wurtz-stannite Cu2CdSiS4; hybrid DFT (HSE06); density 4.22 g/cm^3; E_compound − E_competing phases -31 meV atom⁻¹; vs lab value: density 4.27 g/cm³ (orthorhombic, X-ray density)